r2SCAN predicts that Co4Ir3 [I4/mmm, No. 139] has a ρλ product along the least favorable axis of 26.2 ×10⁻¹⁶ Ω m².